Calculated properties

Task: estimate the DFT (r2SCAN) result for Pu6VO12 in R-3, no. 148.
Answer: ΔEf -3.39 eV/atom

Q: What does r²SCAN+rVV10 give for C5H10ClN3 in P21/c?
A: The linear pressure coefficient of Eg is -167 meV/GPa, the calculated ∂Eg/∂(ln V) is 2.40 eV, the calculated dE_g^dir/d ln V is 1.90 eV and the bulk modulus is 14.3 GPa.

Task: estimate the the study of a defect (r²SCAN, against HSE06's band edges) result for interstitial H in Na8TiSb4 in Fd-3m.
Answer: defect formation energy at mid-gap under the most favorable growth conditions 1.14 eV

Task: estimate the DFT (r2SCAN) result for Mg3Ga4Ge2 in P-62m, no. 189.
Answer: colour parameter L* 86, colour parameter a* -2, CIELAB b* -2 and C*ab 3

Q: What does DFT (r2SCAN) give for BaGe6N8 in Imm2?
A: The ferroelectric switching barrier (upper bound) is 362 meV/atom, the intrinsic coercive field Ec (upper bound) is 66.2 MV/cm and the nonpolar reference energy per atom above the polar state is 362 meV/atom.

Task: estimate the DFT (r2SCAN) result for YCo2As2 in I4/mmm, no. 139.
Answer: unscreened Drude plasma energy 4.18 eV, smallest principal value of unscreened ħω_p 3.73 eV, lowest plasmon frequency 18.65 eV, solar absorptance at zero transmittance 49 %, visible light transmittance of a 10 nm film 31 % and hyperbolic bandwidth 0.00 eV

Q: What does DFT (r2SCAN) give for MgCuGa in P-62m?
A: The shortest Cu–Ga bond length is 2.58 Å and the shortest Mg–Cu bond length is 2.72 Å.

Task: estimate the DFT (r2SCAN) result for Hf2Cr3Si in R-3m, no. 166.
Answer: calculated band gap in the presence of spin-orbit coupling 0.00 eV

Task: estimate the r²SCAN+U result for Co2SiO4 in Imma.
Answer: magnetic moment 0.00 μB per atom

Task: estimate the r²SCAN+rVV10 result for P6_3/mmc Cd(0001) on top of R3m GeTe(11-20) (remark: this method failed a lab check: work of separation).
Answer: W_sep 0.606 J m⁻²

Q: What does r²SCAN+rVV10 give for AsPoBr in P3m1, no. 156?
A: The average QTAIM atomic volume of As is 21.9 Å^3, the average QTAIM atomic volume of Po is 33.3 Å^3 and the average QTAIM atomic volume of Br is 32.3 Å^3.

Q: What does r²SCAN shifted to the HSE06 gap give for BaSrBiInO6 in F-43m, no. 216?
A: The RI (long-wavelength limit) is 2.14, the high-frequency relative permittivity is 4.58, the optical constant n at 589 nm is 2.28, the absorption threshold for vertical transitions at α = 1 μm⁻¹ is 1.73 eV, the calculated onset energy in excess of the band gap Eg is 0.64 eV and the absorption threshold for vertical transitions at α = 10 μm⁻¹ is 3.39 eV.

Q: What does r²SCAN+U give for columbite NiNb2O6?
A: The linear pressure coefficient of Eg is -18.7 meV/GPa, the calculated ∂Eg/∂(ln V) is 3.11 eV, the logarithmic volume derivative of the magnetic moment is -0.03 and the bulk modulus is 166 GPa.

Task: estimate the DFT (r2SCAN) result for scheelite-type HfGeO4.
Answer: specific heat (300 K) 0.342 J/g·K

Task: estimate the DFT (PBEsol) result for Zn3CdSe8 in R-3, no. 148 (remark: doubtful).
Answer: static dielectric constant ε0 23.3

Task: estimate the r²SCAN shifted to the HSE06 gap + spin-orbit coupling result for Cs2TlScF6 in Fm-3m.
Answer: absorption threshold for vertical transitions at α = 10 μm⁻¹ 6.06 eV, direct absorption coefficient at 589 nm 0.00 per μm and limiting efficiency of a 0.5-micrometre-thick solar cell based on the direct absorption spectrum 0.0 %

Task: estimate the MACE-MPA-0 (machine-learned potential) result for BaCuGe3 in I4mm, no. 107 (on the lattice of BaAuGe3).
Answer: min. optical phonon freq. at Γ (imag. as negative) 79.82 1/cm

Task: estimate the r²SCAN with HSE06 band edges result for F at the S position (F_S) in LaS2 in Pnma, no. 62 (site 4c at 0.1 0.25 0.66).
Answer: transition level ε(+/-) measured from the VBM 0.90 eV and transition level ε(+/-) measured down from the CBM 0.40 eV

Task: estimate the DFT (r2SCAN) result for Co2RuGa3 in P4/mmm, no. 123.
Answer: resistivity–mean free path product along the worst axis 21.0 ×10⁻¹⁶ Ω m²

Q: What does DFT (r2SCAN) give for Ca3CrO4 in Pmmm, no. 47?
A: The crystal density is 3.75 g cm⁻³ and the cohesion energy is 5.51 eV/atom.

Task: estimate the r²SCAN+rVV10 result for C7H7ClN4 in P21/c.
Answer: EFG tensor eigenvalue Vzz for Cl 1.23 ×10²¹ V/m², chlorine electric field gradient (EFG) asymmetry parameter 0.11, Cl quadrupolar coupling magnitude 2.43 MHz and max. NQR freq. (Cl) 1.22 MHz

Q: What does DFT (PBEsol) give for Hf2TiRu3Fe3Sn3 in Imm2, no. 44?
A: The elastic Debye temperature θD is 418.0 K.

Task: estimate the hybrid DFT (HSE06) result for MnCrCl6 in C2, no. 5.
Answer: calculated monolayer bandgap Eg 1.69 eV

Task: estimate the DFT (r2SCAN) result for YMn3O5 in P6_3/mmc, no. 194.
Answer: ΔEf -2.51 eV/atom

Task: estimate the PET-OMat-S (machine-learned potential) result for MnFe2Si in Fm-3m (+0.75% uniaxial strain along [001]).
Answer: min. optical phonon freq. at Γ (imag. as negative) 264.8 1/cm

Q: What does r²SCAN+rVV10 give for zinc-blende BeS in F-43m?
A: The crystal density is 2.38 g cm⁻³, the formation energy ΔEcp relative to the most competing phases is -1237 meV/atom and the cohesion energy is 4.72 eV/atom.
As measured, BeS (F-43m) has a density of 2.36 g/cm³ (cubic, 298 K) and a cohesive energy of 200.8 kcal/mol (zincblende).

Q: What does DFT (r2SCAN) give for CaMg2Zn3 in P4/mmm, no. 123?
A: The min. optical phonon freq. at Γ (imag. as negative) is 88.78 1/cm.

Task: estimate the DFT (r2SCAN) result for KCuPuS3 in Cmcm.
Answer: distance to the convex hull 0.0 meV/atom, cohesion energy 4.32 eV/atom, crystal density 5.16 g cm⁻³ and formation energy per atom including spin-orbit coupling -1.517 eV/atom

Q: What does DFT (r2SCAN) give for Co3Al2Ge2 in R-3m?
A: The atomic volume is 12.6 A^3/atom.

Q: What does MACE-MPA-0 (machine-learned potential) give for Fe2CrCSn in P4/mmm, no. 123 (+2% biaxial strain in the (001) plane)?
A: The energy difference ΔE with respect to the unstrained lattice is 10.63 meV/atom and the average in-plane stress (σxx + σyy)/2 (tensile > 0) is 6.748 GPa.

Task: estimate the DFT (r2SCAN) result for Ca2Pd3Ga4Ge in P-4m2, no. 115.
Answer: shortest Pd–Ga bond length 2.48 Å, shortest Ga–Ge bond length 2.58 Å and shortest Ca–Ga bond length 3.19 Å

Task: estimate the hybrid DFT (HSE06) result for Li at the Mg position (Li_Mg) in L-Mg2NF (remark: further charges may be stable).
Answer: transition level ε(0/-) measured from the VBM 0.66 eV and transition level ε(0/-) measured down from the CBM 2.94 eV